Task: estimate the DFT-r2SCAN result for As2 Mo2 O12 Sr1 (P21/c, #14).
Answer: 2p orbital population per O atom (occupied states) 4.8 and centre of gravity of the occupied O 2p states with respect to the top of the valence band -2.22 eV